Simulation summary

With r2SCAN, we obtain for tetragonal La2Pt4AuAl3 (P-4m2, tetragonal) a volume of the unit cell (10 atoms) of 197.2 Å³ and a volume per atom of 19.72 Å³.
Calculations on tetragonal BaCu6O4 (I4_122, tetragonal) with r²SCAN+U yield a unit cell volume of 686.4 Å³ and a number of atoms in the cell of 44.
Calculations on rhombohedral Cu3VSe3Te (R3m, rhombohedral) with PET-OMAD-S+D3(BJ) (machine-learned potential) yield a cell volume (hexagonal axes, 24 atoms) of 488.0 Å³.
Calculations on tetragonal MgFe2Pd9 (P4/mmm, tetragonal) with r2SCAN yield a unit cell volume (12 atoms) of 175.7 Å³.
With HSEsol, we obtain for orthorhombic Hf6AlInP2 (Amm2, orthorhombic) a cell volume V of 396.6 Å³ and a number of formula units Z of 2.
Calculations on CdI2-type HfSe2 with r²SCAN+rVV10 yield a conventional cell volume of 75.59 Å³ and a number of formula units Z of 1.
Calculations on rhombohedral RbO3I (R3m, rhombohedral) with WC yield a unit cell volume (hexagonal axes, 15 atoms) of 268.6 Å³.
Calculations on tetragonal Hf2Ni (I4/mcm, tetragonal) with r2SCAN yield a unit cell volume of 212.6 Å³ and a number of formula units Z of 4.
Calculations on rhombohedral KBi2NbO6 (R3, rhombohedral) with WC yield a volume of the conventional unit cell (hexagonal axes) of 474.0 Å³, a number of formula units Z of 3 and a volume per atom of 15.80 Å³.
Calculations on PdNiTe4 (P2/m) with PBE yield a conventional cell volume of 149.9 Å³ and a number of atoms in the cell of 6.
Calculations on monoclinic Ag5GeO4 (P2_1/c, monoclinic) with HSE06 yield a unit cell volume (40 atoms) of 596.0 Å³.
Calculations on cubic HfNbF6 (Fm-3m, cubic) with SevenNet-l3i5 (machine-learned potential) yield a volume of the unit cell (Z = 4) of 606.4 Å³.